{"compound": "Li4Fe3CrO8", "space_group": "R-3m", "method": "r2SCAN+U", "unit cell volume (hexagonal axes) [Å³]": 432.5, "number of atoms in the cell": 48}
{"compound": "InAl2N3", "space_group": "P63mc", "method": "r²SCAN", "conventional cell volume (12 atoms) [Å³]": 144.6}
{"compound": "SnF2", "space_group": "#164", "method": "r2SCAN+rVV10", "cell volume (9 atoms) [Å³]": 157.7}
{"compound": "NbNaSe2", "space_group": "#194", "method": "HSE06+D3", "volume of the unit cell (Z = 2) [Å³]": 151.1}